Formula, Symmetry, Method, Energy of mixing from NaBr and KBr in the Fm-3m structure [meV/atom]
ordered K0.25Na0.75Br, "Pm-3m, no. 221", r2SCAN+rVV10, 42.31